Simulation summary

crystal & symmetry & functional & result \\
\hline
TaBSe & R-3m & r²SCAN+D4 & cell volume V (hexagonal axes) 272.9 Å³; number of formula units Z 6 \\
lanthanum copper oxide La2Cu2O5 & Cc & r²SCAN+U & unit cell volume 477.7 Å³; number of formula units Z 4 \\
rubidium molybdenum selenide RbMo3Se3 & P63/m & DFT (r2SCAN) & volume of the unit cell 345.9 Å³; number of formula units Z 2 \\
Mo2RhIr & Pmmm & DFT-LDA & unit cell volume (Z = 1) 56.62 Å³ \\